Simulation summary

With DFT-r2SCAN, we obtain for thenardite-type cadmium orthosilicate an energy above hull of 0.0 meV/atom, a cohesive energy of 4.67 eV/atom and a density of 6.01 g/cm³. With DFT-r2SCAN, we obtain for the sodium calcium fluoride Na2CaF4 [I41/amd] an energy above hull of 49 meV/atom, a cohesive energy of 4.56 eV/atom and a density of 3.00 g/cm³.